Simulation summary

We ran DFT-HSE06 on hexagonal ErPt5 (space group P6/mmm) and found that its spin polarisation near the Fermi level is -0.53 % and its largest spin moment on one atom is 2.996 μB.
When a Ni atom occupying a Pd lattice site (site 3 of 3) in rhombohedral Pt3Pd5 (space group R-3m) (site fraction 1/20) is calculated with HISS, the spin polarisation near the Fermi level is -60.82 %, the net spin moment of the cell is 16.91 μB and the largest spin moment on one atom is 1.556 μB.
We ran DFT-PBEsol on trigonal Ce2AgAuSi2 (space group P3m1) (uniaxial [1-100] strain of -4.5%, laterally clamped) and found that its spin polarisation near the Fermi level is 63.24 %, its largest spin moment on one atom is 0.657 μB and its uniaxial stress, positive in tension is -9.667 GPa.
We ran DFT-PBEsol on Zn3CuO4 (space group P-43m) and found that its spin polarisation near the Fermi level is -87.69 %, its shear modulus (Hill average) is 23.32 GPa, its Young's modulus (Hill average) is 66.38 GPa, its elastic constant C11 is 153.9 GPa, its elastic constant C12 is 139.6 GPa and its elastic constant C44 is 48.48 GPa.
When the (110) face of orthorhombic CoPt3 (space group Pmmm) (slab thickness = 6.6 Å) is calculated with vdW-DF (remark: doubtful), the spin polarisation near the Fermi level is -39.89 %.
We ran DFT-HSE06 on tetragonal FeCu2Ga4 (space group I4/mmm) (with the lattice vectors of FeCu2Al4) and found that its spin polarisation near the Fermi level is 0.93 % and its largest spin moment on one atom is 2.202 μB.